Simulation summary

Formula & Symmetry & Functional & Surface energy per unit area [J/m²] \\
\hline
(001)-oriented monoclinic C₁₈H₁₀O₃NSF₅ surface & P2₁ & r2SCAN+rVV10 & 0.1 \\